Computed values

Q: What does DFT (r2SCAN) give for triclinic Rb2W2O3(O2)4·3H2O (P-1)?
A: The pressure derivative of the band gap is -15.7 meV/GPa, the calculated ∂Eg/∂(ln V) is 0.38 eV, the calculated hydrostatic deformation potential of the lowest direct gap (dE/d ln V) is 0.42 eV and the modulus of hydrostatic compression is 24.3 GPa.

Q: What does r2SCAN+rVV10 give for a (100) slab of tetragonal La-Sc-Pt-Zn compound LaScPt2Zn (I-4m2) (8.1 Å film) (remark: doubtful: it includes the strain energy of another functional's geometry)?
A: The E_surf is 1.45 J/m2.

Task: estimate the hybrid DFT (HSE06) result for Ag2CuZnCl6 (P1).
Answer: maximum absolute local magnetic moment on Cu (atomic-sphere integration) 0.64 Bohr magnetons

Q: What does DFT (r2SCAN) give for tetragonal Hf-Mo-In compound Hf5MoIn2 (I4/mmm)?
A: The orbital-resolved DOS at EF for Hf 5d (eV⁻¹ per Hf atom) is 0.75, the orbital-resolved DOS at EF for Mo 4d (eV⁻¹ per Mo atom) is 0.41, the orbital-resolved DOS at EF for In 5s (eV⁻¹ per In atom) is 0.011 and the orbital-resolved DOS at EF for In 5p (eV⁻¹ per In atom) is 0.31.

Task: estimate the WC result for cubic LuAg7O12 (lutetium silver oxide) (Im-3).
Answer: near-Fermi-level density of states (DOS, window half-width ≈ 0.4 eV) 0.376 states/eV per atom

Task: estimate the WC result for SrInBi (P3m1).
Answer: volume 34.0 A^3/atom

Q: What does r2SCAN+rVV10 give for P63/mmc C(0001) on I4/mmm MoSi2(101)?
A: The ideal work of separation (W_sep) is 0.39 J/m2, the d_min (film–substrate) is 3.39 Å and the contact potential is -0.94 eV.

Task: estimate the DFT (r2SCAN) result for tetragonal Hf2Sb (hafnium antimonide) (I4/mmm).
Answer: volume 21.8 A^3/atom

Task: estimate the hybrid DFT (HSE06) result for Rb2SrAs2O7 (C2/c).
Answer: calculated band gap 5.58 eV

Q: What does r2SCAN+U give for tetragonal NiSbO4 (I4_1md)?
A: The d(log moment)/d(log volume) is 1.03 and the modulus of hydrostatic compression is 181 GPa.

Task: estimate the DFT (r2SCAN) result for La2Pd2Sn (P4/mbm).
Answer: average Bader charge of La 1.46 e, average Bader charge of Pd -1.11 e and average Bader charge of Sn -0.71 e

Q: What does rVV10 give for a neutral S-on-Te antisite (S_Te) in trigonal ZrPtS3Te (P3m1) (24-atom cell)?
A: The near-Fermi-level density of states (DOS, window half-width ≈ 0.4 eV) is 0.225 states/eV per atom.